Calculated properties

Task: estimate the r2SCAN result for CuCrHfS₄ (Cm, no. 8).
Answer: band center ε_3p − E_VBM of occupied S states -3.40 eV

Q: What does r²SCAN+rVV10 give for C₃H₉AsN₆O₄ (P-1, no. 2)?
A: The shear modulus is 9.1 GPa, the modulus of elasticity is 24.2 GPa, the Poisson ratio (ν) is 0.33, the density is 2.07 g cm⁻³, the bulk modulus is 18.8 GPa and the universal anisotropy index A^U is 7.7.

Task: estimate the r2SCAN result for SrLa₂Ga₂ (P4/mbm, no. 127).
Answer: net magnetization 0.0 Bohr magnetons per atom

Q: What does r²SCAN+rVV10 give for I4₁/amd Sn(101) on an I-42m Cu₂CdGeSe₄(103) substrate (remark: this method failed a lab check: work of separation)?
A: The work of separation is 0.76 J/m².

Task: estimate the r²SCAN+U result for BaNi₂F₆ (P-31m, no. 162).
Answer: avg. spin mag. moment per Ni (own + induced) 2 μ_B

Task: estimate the r2SCAN result for BeGeAsP (I212121).
Answer: electron band mass 0.41 m₀

Q: What does r2SCAN give for HfGa₃Al₂ (Cmmm, no. 65)?
A: The real part ε_1 of the complex permittivity for 633 nm light is -9.0 and the dielectric loss factor ε″ at 633 nm wavelength is 29.

Q: What does r2SCAN give for BaPt₂Zn₃ (Cmcm, no. 63)?
A: The nearest-neighbour bond length d(Pt–Zn) is 2.56 Å, the distance between nearest zinc atoms is 2.59 Å and the nearest-neighbour bond length d(Ba–Zn) is 3.30 Å.

Q: What does r²SCAN+rVV10 shifted to the HSE06 gap give for C4H12O3P2 (C2/c)?
A: The long-wavelength refractive index is 1.58, the optical permittivity ε_opt is 2.49, the index of refraction at 589 nm is 1.59, the optical anisotropy Δn in the long-wavelength limit is 0.016, the birefringence at 589 nm is 0.017 and the V-number is 68.

Task: estimate the r²SCAN+rVV10 result for TaNbGa₂As₆ (Cm, no. 8) (spin-unpolarized).
Answer: density 6.85 g cm⁻³, E_coh 4.26 eV atom⁻¹ and Fermi-level density of states 0.162 per eV per atom

Q: What does r2SCAN give for barite (barium sulfate)?
A: The mean Bader basin volume V_Bader of Ba is 23.4 Å³, the mean Bader basin volume V_Bader of S is 3.4 Å³ and the mean Bader basin volume V_Bader of O is 15.1 Å³.

Task: estimate the r²SCAN+rVV10 result for CsHgScSe3 (Cmcm).
Answer: electron band mass 1.00 m₀

Q: What does PBEsol+DMFT give for a Cu_Ni center (next to 6 Ni, 3 Pd and 3 Pt) in PtPd₂Ni₄ (R3m, no. 160) (dopant: Cu, 25%)?
A: The largest lasting magnetic moment of any d shell in the paramagnetic regime is 0.697 μ_B and the largest instantaneous d-shell magnetic moment is 1.067 μ_B.

Q: What does r²SCAN with HSE06 band edges give for a Be_B center in Ba₈Al₁₀O₅(BO₃)₁₂ (P-1, no. 2) (2i Wyckoff site with reduced coordinates (0.32, 0.15, 0.09)) (remark: further charges may be stable)?
A: The acceptor level (0/−) above E_v is 1.88 eV and the acceptor level (0/−) below E_c is 4.37 eV.

Task: estimate the r²SCAN+rVV10 result for Ag₄TiSe₄ (I-42m, no. 121).
Answer: titanium electric field gradient (V_zz) 0.80 ×10²¹ V/m², η_Q(Ti) 0.00, Ti quadrupolar coupling magnitude 4.80 MHz, highest ν_NQR(Ti) 1.03 MHz, selenium electric field gradient (V_zz) -1.91 ×10²¹ V/m² and η_Q(Se) 0.44

Q: What does r2SCAN give for Na₃HF₂ (Immm, no. 71)?
A: The nearest-neighbour bond length d(Na–F) is 2.30 Å and the nearest-neighbour bond length d(Na–H) is 2.32 Å.